Calculated properties

BiSn2Sc6Te3 (C2/m) by r2SCAN+rVV10 → number of electrons in occupied 6s states per Bi atom 1.7, E_F-referenced center of mass of the occupied Bi 6s partial DOS -11.45 eV, number of electrons in occupied 6p states per Bi atom 4.0, E_F-referenced center of mass of the occupied Bi 6p partial DOS -2.85 eV, number of electrons in occupied 5s states per Te atom 1.7, E_F-referenced center of mass of the occupied Te 5s partial DOS -12.49 eV
BiAg3Y2Se6 (C2/m) by r2SCAN + spin-orbit coupling → E_g (r2SCAN+SOC) 0.97 eV
HfCa6S8 (Fm-3m) by r²SCAN → elastic stiffness constant C11 118 GPa, elastic stiffness constant C12 23.5 GPa, elastic stiffness constant C44 32.5 GPa
TbNaO2 (I4_1/amd), (001) plane strained biaxially by +0.5% by r²SCAN → net magnetization 1.50 μ_B/atom
hexagonal ZnO(11-20) on orthorhombic Ag2SO4(001), coincidence cell 2 by r2SCAN+rVV10 with HSE06 band edges → E_v(ZnO) - E_v(Ag2SO4) -0.393 eV, E_c(ZnO) - E_c(Ag2SO4) -1.03 eV
AlIn2Sb3 (Cm) by SOGGA → ΔE_f -0.02 eV per atom
RuIrCu (P4/nmm) by r²SCAN → worst-axis resistivity scaling figure of merit ρ_0 × λ 12.7 ×10⁻¹⁶ Ω m²
FeNi7B4 (Cmm2) by HSEsol (remark: doubtful) → mean atomic volume 8.5 Å^3/atom